Within r²SCAN, LaPt3Si in #99 is found to have a logarithmic mean energy of the phonons that couple in r2SCAN of 11.6 meV, a London penetration depth without defects in r2SCAN of 56 nm, a coherence length without defects in r2SCAN of 259 nm, a spread of the superconducting gap over the Fermi surface in r2SCAN of 40 % and a product of λ and the phonons' mean square energy in r2SCAN of 171 meV². Within r²SCAN, NbRuSi in P-62m is found to have a logarithmic mean energy of the phonons that couple in r2SCAN of 13.1 meV, a London penetration depth without defects in r2SCAN of 109 nm, a coherence length without defects in r2SCAN of 8 nm, a spread of the superconducting gap over the Fermi surface in r2SCAN of 20 % and a product of λ and the phonons' mean square energy in r2SCAN of 429 meV².